Simulation summary

TaMoRu2Au2 (Amm2); HISS; unit-cell volume (12 atoms): 188.9 Å³
Fe2Zn3 (I4/mmm); r2SCAN+rVV10; unit-cell volume: 126.8 Å³; number of atoms in the cell: 10
NaHf₂ZrN₄ (R3m); r2SCAN; conventional cell volume (hexagonal axes): 298.6 Å³; number of formula units Z: 3
CuZr₂(AsO₄)₃ (R3̄c); r2SCAN; volume of the conventional unit cell (hexagonal axes): 1625 Å³; number of atoms in the cell: 108
GeSiC2 (R3m); PET-OMat-S (machine-learned potential); cell volume (hexagonal axes): 135.8 Å³; number of formula units Z: 3
Na₄Mg(SCN)₆ (P3̄1c); r2SCAN; unit cell volume (46 atoms): 888.3 Å³
Sr₂AgAs (Fm3̄m); r2SCAN+rVV10; volume of the unit cell (16 atoms): 440.3 Å³; volume per atom: 27.52 Å³
CaLa₃As₃ (R3c); r2SCAN; conventional cell volume (hexagonal axes, Z = 6): 1165 Å³